| compound | symmetry | case | functional | remark | result |
|---|---|---|---|---|---|
| Y2VRu3 | P63/mmc | - | r2SCAN | - | electron phonon coupling lambda 0.85; three lowest branches share of lambda 21 %; superconducting temperature 6.2 K; superconducting temperature anisotropic 7.4 K; superconducting temperature by McMillan's formula 6.4 K; superconducting temperature by Allen and Dynes formula 6.7 K |
| FePbGe | P42/mcm | - | PBEsol | - | formation energy 0.21 eV/atom |
| film of Ta (110) on monoclinic Al2O3 (100) | - | - | r2SCAN+rVV10 | this method failed a lab check: work of separation | work of separation 1.41 J/m² |
| KSnH | Ama2 | (001) biaxial strain, ε = -3% | r2SCAN | - | energy relative to the unstrained cell 6.163 meV/atom; mean in-plane stress, positive in tension -1.218 GPa |
| La4As2O4S5 | P1 | - | r2SCAN | - | largest Pockels coefficient 6.75 pm/V; largest n3r 92.9 pm/V; largest n3r over the permittivity along the field 4.89 pm/V |
| KSnAs | P63mc | electrons | HSE06 + spin-orbit coupling | - | Seebeck coefficient at 300 K (doping 1e+18 per cm³) -220 μV/K; Seebeck coefficient at 300 K (doping 1e+19 per cm³) -89 μV/K; Seebeck coefficient at 300 K (doping 1e+20 per cm³) -102 μV/K; Seebeck coefficient at 300 K (doping 1e+21 per cm³) -38 μV/K |
| (010) Mn3As2 surface | C2/m | outermost layer Mn3As2, subsurface Mn3As2 | r2SCAN | - | tensile surface stress averaged over directions 0.3 N/m |
| RbNaMnCl4 | P21/m | - | r2SCAN+U+rVV10 | - | largest spin moment within a sphere 4.29 μB |
| Mg3MnTe4 | P-43m | - | r2SCAN | - | formation energy -0.94 eV/atom |
| MoVPt2Se8 | P2 | - | SevenNet-l3i5 (machine-learned potential) | doubtful: it includes the strain energy of another functional's geometry | formation energy -0.46 eV/atom |
| Ba2Mg3AgGe4 | P-4m2 | - | r2SCAN | - | unscreened plasma energy of free electrons 4.02 eV; least unscreened plasma energy over polarisations 2.24 eV; lowest plasmon 1.87 eV; width of clear window above plasmon 0.00 eV; sunlight absorbed by an opaque piece 45 %; daylight through a 10 nm film 39 % |
| PtCu5Zn4 | C2/m | - | r2SCAN | - | plasma frequency 6.94 eV; rms Fermi velocity 8.85 ×10⁵ m/s; resistivity times mean free path 9.52 ×10⁻¹⁶ Ω m²; lowest plasma frequency 6.64 eV; highest plasma frequency 7.17 eV; resistivity times mean free path along best axis 8.92 ×10⁻¹⁶ Ω m² |